Simulation summary

NaCoGaF6 (space group P-31c) by HSE06 => magnitude of the largest Co magnetic moment within atomic spheres 2.66 Bohr magnetons
Ba3Fe2TiO9 (space group P-3m1) by HSE06 => magnitude of the largest Fe magnetic moment within atomic spheres 4.07 Bohr magnetons, magnitude of the largest O magnetic moment within atomic spheres 0.12 Bohr magnetons
La3CrTi3O12 (space group P1) by HSE06 => magnitude of the largest Cr magnetic moment within atomic spheres 2.39 Bohr magnetons
MnSbO4 (space group Cmmm) by HSE06 => magnitude of the largest Mn magnetic moment within atomic spheres 3.36 Bohr magnetons
Mn2V3Sb(PO4)6 (space group P1) by HSE06 => magnitude of the largest Mn magnetic moment within atomic spheres 4.34 Bohr magnetons, magnitude of the largest V magnetic moment within atomic spheres 1.53 Bohr magnetons
Cs2RbMn2F7 (space group I4/mmm) by HSE06 => magnitude of the largest Mn magnetic moment within atomic spheres 4.25 Bohr magnetons
Cu2Fe3Ti(PO4)6 (space group P1) by HSE06 => magnitude of the largest Fe magnetic moment within atomic spheres 4.04 Bohr magnetons, magnitude of the largest Cu magnetic moment within atomic spheres 0.93 Bohr magnetons, magnitude of the largest O magnetic moment within atomic spheres 0.14 Bohr magnetons
Ca2MgReN4 (space group Pmn2_1) by HSE06 => magnitude of the largest Re magnetic moment within atomic spheres 0.31 Bohr magnetons
SrRu2O8 (space group R-3) by HSE06 => magnitude of the largest Ru magnetic moment within atomic spheres 0.39 Bohr magnetons
Sr2VCl6 (space group P21/c) by HSE06 => magnitude of the largest V magnetic moment within atomic spheres 2.46 Bohr magnetons
BiFeO(AsO4) (space group P-1) by HSE06 => magnitude of the largest Fe magnetic moment within atomic spheres 3.44 Bohr magnetons
CsMo2O2(PO4)(P2O7) (space group P2/c) by HSE06 => magnitude of the largest Mo magnetic moment within atomic spheres 0.42 Bohr magnetons
Ba2Mo2F11 (space group P3_2) by HSE06 => magnitude of the largest Mo magnetic moment within atomic spheres 1.63 Bohr magnetons
NaSrCrF6 (space group P2_1/c) by HSE06 => magnitude of the largest Cr magnetic moment within atomic spheres 2.40 Bohr magnetons
Mn5Ti(PO4)6 (space group P1) by HSE06 => magnitude of the largest Mn magnetic moment within atomic spheres 4.24 Bohr magnetons
PbInCrCl6 (space group P312) by HSE06 => magnitude of the largest Cr magnetic moment within atomic spheres 2.79 Bohr magnetons
NaMn3I8 (space group R-3m) by HSE06 => magnitude of the largest Mn magnetic moment within atomic spheres 4.57 Bohr magnetons
MgMnO2 (space group Pmmn) by HSE06 => magnitude of the largest Mn magnetic moment within atomic spheres 4.21 Bohr magnetons
(VO)2P2O7 (space group Pbcn) by HSE06 => magnitude of the largest V magnetic moment within atomic spheres 0.73 Bohr magnetons, magnitude of the largest O magnetic moment within atomic spheres 0.11 Bohr magnetons
Sr2PtAlO6 (space group R-3m) by HSE06 => magnitude of the largest Pt magnetic moment within atomic spheres 0.27 Bohr magnetons, magnitude of the largest O magnetic moment within atomic spheres 0.20 Bohr magnetons
BaTm2CoO5 (space group Pnma) by HSE06 (remark: 4f moments left out) => magnitude of the largest Co magnetic moment within atomic spheres 2.51 Bohr magnetons
BaCr(PO4)2 (space group C2/m) by HSE06 => magnitude of the largest Cr magnetic moment within atomic spheres 1.72 Bohr magnetons
La3Mn2Sb3O14 (space group R-3m) by HSE06 => magnitude of the largest Mn magnetic moment within atomic spheres 4.29 Bohr magnetons
RbHgFe2Br8 (space group P-1) by HSE06 => magnitude of the largest Fe magnetic moment within atomic spheres 3.92 Bohr magnetons, magnitude of the largest Br magnetic moment within atomic spheres 0.14 Bohr magnetons
Fr2Cu2F7 (space group C2/m) by HSE06 => magnitude of the largest Cu magnetic moment within atomic spheres 0.48 Bohr magnetons
SrTb2Fe2O7 (space group P4_2/mnm) by HSE06 (remark: 4f moments left out) => magnitude of the largest Fe magnetic moment within atomic spheres 3.92 Bohr magnetons
LaTiSe3 (space group Pnma) by HSE06 => magnitude of the largest Ti magnetic moment within atomic spheres 0.82 Bohr magnetons
NaVIO6 (space group P312) by HSE06 => magnitude of the largest V magnetic moment within atomic spheres 0.78 Bohr magnetons
MoO(PO4) (space group P-1) by HSE06 => magnitude of the largest Mo magnetic moment within atomic spheres 0.42 Bohr magnetons
NiGaF6 (space group R-3) by HSE06 => magnitude of the largest Ni magnetic moment within atomic spheres 2.32 Bohr magnetons
Ce3AmV4O16 (space group P-4m2) by HSE06 => magnitude of the largest Am magnetic moment within atomic spheres 5.50 Bohr magnetons, magnitude of the largest Ce magnetic moment within atomic spheres 0.94 Bohr magnetons
MgCo4O8 (space group R3m) by HSE06 => magnitude of the largest Co magnetic moment within atomic spheres 2.48 Bohr magnetons, magnitude of the largest O magnetic moment within atomic spheres 0.19 Bohr magnetons